Calculated properties

Formula, Space group, Functional, Result
ScNbN2Br2, P-6m2, rSCAN, volume of the unit cell (Z = 1) 113.2 Å³
MoFe2InN, #123, DFT-r2SCAN, volume of the unit cell (5 atoms) 64.15 Å³
La2TiInO6, #123, DFT-PBEsol, volume of the unit cell (10 atoms) 129.9 Å³
LuRh3B, Pm-3m, DFT (LDA), volume of the unit cell (Z = 1) 68.65 Å³
LaCo2, P6/mmm, DFT-PBEsol, volume of the unit cell 54.75 Å³; number of formula units Z 1
monoclinic Cu2SiS3, #9, r²SCAN+D4, volume of the unit cell (24 atoms) 412.8 Å³
HfZrC2, #123, DFT-PBEsol, volume of the unit cell 49.93 Å³; number of formula units Z 1
LaPbSbO6, #149, PET-MAD-S 1.6 (machine-learned potential), volume of the unit cell 134.4 Å³; number of formula units Z 1
CuIn4SbF20, #2, HSE06+D3, volume of the unit cell 760.2 Å³; number of atoms in the cell 52
YIrPtGa2, P4/nmm, DFT-PBE, volume of the unit cell 186.4 Å³; number of atoms in the cell 10
ScTi4C5, #87, DFT-r2SCAN, volume of the unit cell 211.6 Å³; number of formula units Z 2
ScY2Ga2N5, #160, MACE-MPA-0 (machine-learned potential), "volume of the unit cell (hexagonal axes, Z = 3) 454.2 Å³; volume per atom 15.14 Å³"
elemental silicon, #206, DFT-PBE, volume of the unit cell (16 atoms) 294.9 Å³; volume per atom 18.43 Å³
NiHfTe, #129, DFT-PBE, volume of the unit cell 128.7 Å³; number of atoms in the cell 6; volume per atom 21.45 Å³
LuCo2Si2, #139, DFT-r2SCAN, volume of the unit cell (10 atoms) 138.9 Å³
Pb2HfTiO6, P4mm, PBEsol+U, volume of the unit cell (10 atoms) 132.5 Å³
Ba2Pd4CuGa3, P-4m2, DFT-r2SCAN, volume of the unit cell 208.7 Å³; number of atoms in the cell 10; volume per atom 20.87 Å³
Cu2AlBS4, #42, DFT-PBEsol, volume of the unit cell 509.8 Å³; number of formula units Z 4
GaVC2, #156, DFT-PBEsol, volume of the unit cell (Z = 2) 94.30 Å³
Ti3MoSi4, #6, PET-OMAD-S (machine-learned potential), volume of the unit cell 114.2 Å³; number of atoms in the cell 8; volume per atom 14.27 Å³
Th2Zn17-type Y2Fe17, -, DFT-r2SCAN, "volume of the unit cell (hexagonal axes, 57 atoms) 782.6 Å³"
Ti2Ni, #139, rMS-RPBEl, volume of the unit cell (6 atoms) 87.61 Å³; volume per atom 14.60 Å³
Ba4SiTeSe, #24, r²SCAN+rVV10, volume of the unit cell 1039 Å³; number of formula units Z 4
germanium(II) sulfide, #62, r²SCAN+rVV10, volume of the unit cell (Z = 12) 511.7 Å³; volume per atom 21.32 Å³